rMS-RPBEl gives FeB-type TiSi (strained +4.5% in shear between [010] and [001]) a calculated energy band gap of 0.00 eV. When unstrained TiSi (Pnma) is measured, the band gap is 0 eV (metallic, no gap).

r²SCAN+SOC gives a substitutional Lu impurity at the Sc site in Ga₂CuSc (P4/mmm, tetragonal) (1 out of 8) a substitution energy E_sub of 0.25 eV.